Within r²SCAN, CsPbGaF6 in P312 is found to have a mean Bader basin volume (Cs) of 38.4 Å³, a mean Bader basin volume (Pb) of 23.8 Å³, a mean Bader basin volume (Ga) of 6.5 Å³ and a mean Bader basin volume (F) of 16.9 Å³.

Na3Ce2ScS6 in C2/m was studied in r²SCAN, where its energy above hull equals 23 meV/atom, its cohesive energy equals 4.79 eV/atom and its density equals 3.48 g/cm³.